DFT results

1. AlGaS4Sr (space group #125), H_i: r2SCAN with HSE06 band edges E(+1/-1) - E_VBM 2.59 eV, E_CBM - E(+1/-1) 1.15 eV
2. a-ZrO2 with a Ni3Zr metal gate: r2SCAN (remark: a learned potential made the glass) work function of the separated electrode 3.815 eV, unrelaxed work of adhesion 3.100 J m-2
3. C4CaN4PbS4 (space group #5): BEEF-vdW ΔEf -0.29 eV per atom
4. alpha-Cl2Hg3S2: r2SCAN and r2SCAN+rVV10 (remark: signs depend on the cell's orientation) purely electronic Pockels coefficient r41 0.06 pm/V
5. ThTl (space group Pbcm): r2SCAN DOS at EF 0.83 per eV per atom
6. Ba2CuIO6 (space group I4/mmm): r2SCAN ΔEf -1.68 eV per atom
7. GdO (space group P21/m): r2SCAN ΔEf -3.06 eV per atom
8. Ce3O8U (space group #166): r2SCAN+U U 5f electron count per atom (filled states) 2.5, occupied U 5f band center relative to the Fermi level -2.89 eV, O 2p electron count per atom (filled states) 4.7, occupied O 2p band center relative to the Fermi level -3.94 eV
9. Ca0.5Pb0.5Zr0.75Sn0.25O3/Ba0.5Sr0.5HfO3, coherently strained to (001)-oriented SrHf0.75Ti0.25O3: a dielectric-dependent hybrid + SOC (remark: this method failed a lab check: barrier for electrons) electron barrier from Ca0.5Pb0.5Zr0.75Sn0.25O3 into Ba0.5Sr0.5HfO3 0.188 eV
10. ordered Hf0.5Zr0.5S3 (space group #6), at 600 K: r2SCAN+rVV10 intragranular κ_lat along the a axis (grain size 100 nm) 3.3 W/mK, intragranular κ_lat along the b axis (grain size 100 nm) 6.6 W/mK, c-axis lattice thermal conductivity of a single 100 nm grain 0.50 W/mK
11. Ge3RhY3 (space group #2), As_Ge (next to 1 Ge, 3 Rh and 5 Y), 1 in 12: HSE06 density of states N(E) averaged over approximately EF ± 0.4 eV 0.405 states/eV per atom
12. AlFeSn (space group #107): HSE06 magnetic moment per atom 0.41 Bohr magnetons per atom